According to DFT (r2SCAN), B4GaP4Sb (space group I-4, No. 82) has a unit cell volume of 285.1 Å³, a number of formula units Z of 2 and a volume per atom of 14.26 Å³.
According to rigid-ion Morse (force field), O6SiTi2 (space group P-31m, No. 162) has a unit cell volume of 86.70 Å³ and a number of atoms in the cell of 9.
According to DFT (r2SCAN), alpha-B (space group R-3m, No. 166) has a unit cell volume (hexagonal axes) of 259.9 Å³ and a number of atoms in the cell of 36.
According to rVV10, C28H16N2 (space group C2/c) has a unit cell volume of 1837 Å³ and a number of atoms in the cell of 184.
At the DFT (r2SCAN) level, L12 Cu3Pd shows a unit cell volume of 49.56 Å³ and a number of atoms in the cell of 4.
At the DFT (r2SCAN) level, Hf3OZn (space group Cmcm, No. 63) shows a unit cell volume of 323.4 Å³, a number of atoms in the cell of 20 and a volume per atom of 16.17 Å³.
At the WC level, BaBiFMg (space group P4/nmm, No. 129) shows a unit cell volume (Z = 2) of 209.8 Å³.
According to r2SCAN+rVV10, Hg10PbS8TcTe4 (space group P1, No. 1) has a unit cell volume (Z = 1) of 673.2 Å³.
According to LAK, K2PtSe2 (space group Immm) has a unit cell volume (10 atoms) of 276.1 Å³.
According to rigid-ion Morse (force field), Ge3O8Zr (space group C222, No. 21) has a unit cell volume (Z = 2) of 269.7 Å³ and a volume per atom of 11.24 Å³.
According to HSEsol, CuAlSn2O6 (space group R3) has a unit cell volume (hexagonal axes) of 317.5 Å³ and a number of formula units Z of 3.
According to DFT (r2SCAN), Cd3MgS3Se (space group Cm, No. 8) has a unit cell volume of 408.3 Å³ and a number of atoms in the cell of 16.
At the DFT-PBEsol level, CdSSeZn (space group P2/m, No. 10) shows a unit cell volume of 153.4 Å³ and a number of atoms in the cell of 8.
According to WC, Ag has a unit cell volume (4 atoms) of 67.06 Å³.
At the DFT (r2SCAN) level, F2P3Sn5 (space group R-3m, No. 166) shows a unit cell volume (hexagonal axes) of 674.1 Å³ and a number of atoms in the cell of 30.
At the PET-OMat-S+D3(BJ) (machine-learned potential) level, AlB5N5Sb (space group Cm, No. 8) shows a unit cell volume of 320.0 Å³, a number of formula units Z of 2 and a volume per atom of 13.34 Å³.
At the hybrid DFT (HSE06) level, Al2TiV (space group I4/mmm, No. 139) shows a unit cell volume of 119.5 Å³ and a number of atoms in the cell of 8.
According to PET-OMat-S (machine-learned potential), Ge4IrRh (space group P4/mmm, No. 123) has a unit cell volume of 106.6 Å³ and a number of atoms in the cell of 6.
According to DFT (r2SCAN), Al4BiPSb2 (space group I-42m, No. 121) has a unit cell volume (Z = 4) of 881.8 Å³ and a volume per atom of 27.56 Å³.
At the DFT-PBEsol level, CdHgSe4Sn (space group I-4, No. 82) shows a unit cell volume (14 atoms) of 385.1 Å³ and a volume per atom of 27.51 Å³.
At the PET-OMat-S (machine-learned potential) level, Ag2CdS3SiTe (space group Pc, No. 7) shows a unit cell volume (Z = 2) of 408.6 Å³ and a volume per atom of 25.54 Å³.
At the rVV10 level, TaSi4C3Ge2 (space group P3m1) shows a unit cell volume of 147.1 Å³ and a number of atoms in the cell of 10.
According to BEEF-vdW, AlB2-type B2Cr (space group P6/mmm, No. 191) (remark: doubtful) has a unit cell volume of 23.01 Å³ and a number of atoms in the cell of 3.
At the PBE+U level, EuCu4Ga2 (space group I4/mcm) shows a unit cell volume of 466.2 Å³, a number of formula units Z of 4 and a volume per atom of 16.65 Å³.